| Crystal | Symmetry | Case | Theory | Remark | Result |
|---|---|---|---|---|---|
| CaHfRu6B4 | Pmmm | - | r²SCAN | - | absorptive part of the interband relative permittivity at 0.5 eV 70; absorptive part of the interband relative permittivity at 0.75 eV 60; absorptive part of the interband relative permittivity at 1 eV 57; absorptive part of the interband relative permittivity at 1.25 eV 34; absorptive part of the interband relative permittivity at 1.5 eV 18; absorptive part of the interband relative permittivity at 2 eV 12 |
| BiCd2O2(PO4) | Cmc21 | - | r2SCAN+SOC | - | valence-band spin splitting 7 meV; α (VB spin splitting) 0.14 eV Å; spin-orbit-induced spin splitting in the conduction band 69 meV |
| FeRuIr | Imm2 | - | r²SCAN | - | unscreened plasma frequency 3.48 eV; Fermi velocity v_F (rms) 2.50 ×10⁵ m/s; ρλ 11.4 ×10⁻¹⁶ Ω m²; lowest Drude plasma frequency 2.96 eV; largest principal plasma frequency 3.99 eV; resistivity–mean free path product along the best axis 8.62 ×10⁻¹⁶ Ω m² |
| cotunnite-type CaH2 | Pnma | Fe_Ca | r2SCAN with HSE06 band edges | further charges may be stable | ZPL of the conduction-band-to-defect transition (initial charge state +1) 2.06 eV; E_rel (e⁻ capture at q = +1) 0.72 eV; avg. phonon energy (e⁻ capture at q = +1) 115 meV; lower limit of the Huang-Rhys parameter for electron capture at q = +1 6.3; classical barrier height E_b for radiationless electron capture at defect charge +1 0.63 eV; emission peak energy for radiative electron capture in charge state +1 1.34 eV |
| Pd2Pt5Ga | Pbam | - | r²SCAN | - | absorptive part of the interband relative permittivity at 3 eV 12; absorptive part of the interband relative permittivity at 5 eV 5.6 |
| TeS | P1 | - | r²SCAN | signs depend on the cell's orientation | second-order nonlinear coefficient d11 279 pm/V; second-order nonlinear coefficient d12 -140 pm/V; second-order nonlinear coefficient d22 -72.9 pm/V; second-order nonlinear coefficient d13 65.4 pm/V; second-order nonlinear coefficient d14 26.7 pm/V; second-order nonlinear coefficient d16 -18.5 pm/V |
| CaBi2O3(TeO3) | R3 | - | r2SCAN shifted to the HSE06 gap | - | photon energy hν at the 1 per micron onset of direct absorption 3.93 eV; calculated offset of the absorption onset above the band gap 0.55 eV; photon energy hν at the 10 per micron onset of direct absorption 3.98 eV; direct absorption coefficient at 589 nm 0.00 per μm; ideal PCE at 0.5 μm absorber thickness (direct transitions only) 0.0 % |
| Y5Ge3 | P63/mcm | neutral V_Ge, μ_Ge at the Ge-rich limit | r²SCAN | - | unrelaxed E_form 3.86 eV |
| Sr2AgBiO6 | P21/c | for T = 600 K | r²SCAN | - | phonon frequency below which 50% of the heat is carried 43 1/cm; phonon frequency below which 90% of the heat is carried 136 1/cm |
| Sc6Sb5Se | C2/m | - | r²SCAN | - | Fermi-level DOS including spin-orbit effects 0.23 per eV per atom |
| La2Pd2O7 | Fd-3m | - | r²SCAN | - | formation energy relative to the convex hull 0.0 meV per atom; E_coh per atom 5.29 eV atom⁻¹; calculated density 6.90 g/cm^3 |
| Lu2CN2O2 | P63/mmc | - | HSE06 | - | calculated energy gap 5.16 eV |
| ZrNbHgC | P-3m1 | - | r²SCAN | - | resistivity × MFP, worst axis 52.9 ×10⁻¹⁶ Ω m² |
| Na3InI2Cl4 | P-1 | (001)-plane biaxial strain: +1% | LDA | - | calculated smallest valence-to-conduction band gap at the same k-point 1.855 eV |
| Y4Mg3Co2(10-1) | P2/m | - | r2SCAN+rVV10 | - | workfunction 3.47 eV |
| Ce6CdSi2S14 | P3 | - | HSE06 | - | calculated minimum direct band gap 2.75 eV |